First-principles data

Compound	Space group	System	Theory	Remark	Result
HgHfF6	R-3	temperature: 300	Boltzmann equation in the hybrid HSE06	relaxed again to an a axis 13% longer than its try's	mean relative phonon linewidth at 300 K (BTE, HSE06) 46.45 %
monoclinic FeO	#15	temperature: 300	Boltzmann equation in the hybrid HSE06	-	mean relative phonon linewidth at 300 K (BTE, HSE06) 4.10 %; fractional contribution of the wave-like channel to κ$_{ph}$ at T = 300 K (BTE, HSE06 force constants) 4.42 %